- Ni2CoFe5B8 (space group Pm, No. 6): PBEsol (remark: another spin order may be lower) magnetic moment 3.62 μB per formula unit
- Sb3O4F (space group P2_1/c, No. 14): r2SCAN+rVV10 net moment per formula unit 0.00 μB
- InVO4 (space group Cmcm): HSEsol magnetic moment 0.00 μB per formula unit
- 2H-VS2: HSE06+D3(BJ) (remark: other calculations of this phase find no net moment) magnetic moment 1.00 μB per formula unit
- hexagonal VSi2: r²SCAN (remark: the magnetic order is undecided) net moment 0.19 μB per formula unit
- Ga2Cr (space group P6/mmm, No. 191): SCAN (remark: other calculations of this phase find no net moment) net magnetic moment per formula unit 3.34 μB
- V3RhN (space group Pm-3m): r²SCAN net magnetic moment per formula unit 0.00 μB
- Sn12Fe4Ca3Sb (space group Ama2, No. 40): r²SCAN (remark: the magnetic order is undecided) net moment 2.13 μB/formula unit